crystal, symmetry, method, remark, result
SrBaOsO4, I4mm, MACE-MPA-0 (machine-learned potential), -, volume of the conventional unit cell 207.0 Å³; number of formula units Z 2; volume per atom 14.79 Å³
orthorhombic cadmium tin oxide (Cd2SnO4), "Pbam, no. 55", HSEsol, -, volume of the conventional unit cell (14 atoms) 172.2 Å³
rhombohedral ordered Ga0.8Al0.2P0.2As0.8, "R3m, no. 160", DFT-PBEsol, -, "volume of the conventional unit cell (hexagonal axes, 30 atoms) 665.3 Å³; volume per atom 22.18 Å³"
PbVO3, P4mm, r²SCAN+U, -, volume of the conventional unit cell (5 atoms) 68.50 Å³
hexagonal barium copper silicide (BaCu2Si), "P6_3/mmc, no. 194", DFT-PBEsol, -, volume of the conventional unit cell (Z = 2) 165.2 Å³
rhombohedral CaZnTeSe, "R3m, no. 160", r²SCAN+rVV10, -, volume of the conventional unit cell (hexagonal axes) 380.8 Å³; number of atoms in the cell 12
L21 VNi2Sn, -, SevenNet-0 (machine-learned potential), -, volume of the conventional unit cell 220.7 Å³; number of atoms in the cell 16
tetragonal nickel germanide (NiGe), "I4_1/amd, no. 141", GAM, -, volume of the conventional unit cell (8 atoms) 100.6 Å³
tetragonal SiC3, "P-4m2, no. 115", PET-OMat-S (machine-learned potential), -, volume of the conventional unit cell (Z = 1) 32.40 Å³
NiAs-type MoN, -, DFT-PBEsol, -, volume of the conventional unit cell 39.31 Å³; number of formula units Z 2; volume per atom 9.826 Å³
cubic CaVO3, Pm-3m, DFT-r2SCAN, doubtful, volume of the conventional unit cell (5 atoms) 54.16 Å³
tetragonal WTi5Al2 intermetallic, "P-4m2, no. 115", DFT-PBEsol, -, volume of the conventional unit cell 127.2 Å³; number of formula units Z 1
orthorhombic Ag3I2Br, "Pmmm, no. 47", r²SCAN+rVV10, -, volume of the conventional unit cell (12 atoms) 318.2 Å³; volume per atom 26.52 Å³
cubic Ba2YTaO6, -, DFT-PBEsol, -, volume of the conventional unit cell (40 atoms) 597.7 Å³
fluorite-type CoSi2, -, rSCAN, -, volume of the conventional unit cell (Z = 4) 150.9 Å³
monoclinic iridium copper silicide (IrCuSi2), "P2_1/m, no. 11", DFT-r2SCAN, -, volume of the conventional unit cell (16 atoms) 228.2 Å³